Computed values

EuCo2As2 (space group I4/mmm) by MACE-MPA-0 (machine-learned potential) (remark: doubtful: it relaxed to a cell whose proportions differ from the given one's by over 8%) -> conventional cell volume (Z = 2) 177.0 Å³